Co-Ni-Cu compound Co3Ni2Cu2 (space group R3m, rhombohedral); GGA-PBEsol; cell volume V (hexagonal axes, 21 atoms): 223.2 Å³
Na5Co3F12 (sodium cobalt fluoride) (space group P-1, triclinic); r²SCAN+U; cell volume: 238.4 Å³; number of formula units Z: 1
CuCoIn2Se5 (copper cobalt indium selenide) (space group P1, triclinic); r²SCAN+rVV10; cell volume V (Z = 8): 1701 Å³
germanium (space group I4/mmm, tetragonal); GGA-PBEsol; unit cell volume (2 atoms): 36.61 Å³; volume per atom: 18.31 Å³